## monoclinic Ba₂BiNbO₆ (space group #12)
r²SCAN+rVV10 results
formation energy per atom: -2.76 eV/atom

## tetragonal MnRh₂Al₄ (space group #123)
vdW-DF2 results
remark: doubtful: it includes the strain energy of another functional's geometry
formation energy per atom: -0.70 eV/atom

## TlGaO2 (space group P-1)
r2SCAN results
formation energy per atom: -1.49 eV/atom

## orthorhombic ZrAuAl (space group #62)
r2SCAN results
formation energy per atom: -0.70 eV/atom

## monoclinic TiSnS₄ (space group #12)
r²SCAN+rVV10 results
formation energy per atom: -0.94 eV/atom

## tetragonal Ti₅TaCo₄ (space group #123)
r2SCAN results
formation energy per atom: -0.31 eV/atom

## VAu6Zn (space group P4/mmm)
r2SCAN results
formation energy per atom: -0.07 eV/atom

## monoclinic Tl₂Ti₄O₉ (space group #12)
r²SCAN+rVV10 results
formation energy per atom: -2.87 eV/atom